When Fe2BrF5 in Imm2 is calculated with r2SCAN+rVV10, the magnetic moment is 0.00 μB per formula unit.

When hexagonal Zr$_2$Ni$_{12}$P$_7$ in P$\bar{6}$ is calculated with DFT (r2SCAN), the magnetic moment is 0.00 μB per formula unit.

When tetragonal AlSb$_2$O$_6$ in P4$_2$/mnm is calculated with DFT (r2SCAN), the magnetic moment is 0.00 μB per formula unit.

We ran DFT (r2SCAN) on rhombohedral Co$_4$GeSi$_3$ in R3 and found that its magnetic moment is 0.00 μB per formula unit.

We ran r2SCAN+U on orthorhombic Ni$_2$PtO$_4$ in Cmmm and found that its magnetic moment is 0.00 μB per formula unit.

We ran DFT (PBEsol) on rhombohedral MnCoNi$_6$ in R$\bar{3}$m (remark: another spin order may be lower) and found that its magnetic moment is 8.07 μB per formula unit.

When monoclinic P$_2$BrCl$_7$ in P2$_1$ is calculated with DFT (r2SCAN), the magnetic moment is 0.00 μB per formula unit.

We ran vdW-DF3-opt2 on tetragonal In$_2$SnTe in I$\bar{4}$2d and found that its magnetic moment is 0.00 μB per formula unit.